{"compound": "O2-LiCoO2", "space_group": "P63mc", "method": "r2SCAN+U, of the electrons alone, at long wavelengths", "double refraction": 0.530, "optical refractive index": 2.300}
{"compound": "TaMnSi", "space_group": "P6̄2m, no. 189", "system": "double counting: fixed, kelvin: 600", "method": "PBEsol+DMFT at 600 K with a fixed double counting, paramagnetic", "band gap of the paramagnetic state from DMFT [eV]": 0.0, "effective mass enhancement from dynamical mean-field theory": 2.4, "linear specific-heat coefficient γ (DMFT, per f.u.) [mJ/(mol K²)]": 19.1, "largest long-lived local moment of the paramagnet along a single axis from dynamical mean-field theory [Bohr magnetons]": 1.2, "largest DMFT instantaneous on-site magnetic moment (z component) [Bohr magnetons]": 2.25}
{"compound": "YIrP", "space_group": "I4₁md, no. 109", "method": "PBEsol", "logarithmically averaged phonon energy ħω_log [meV]": 10.7, "London magnetic penetration depth of the defect-free crystal [nm]": 71, "ξ_clean [nm]": 71, "superconducting gap variation over the Fermi surface [%]": 65, "twice the first moment of the Eliashberg function α²F(ω) [meV²]": 229}
{"compound": "Tl₄Hg₃O₄", "space_group": "P2/m, no. 10", "method": "HSE06", "calculated direct gap Eg^dir [eV]": 1.64}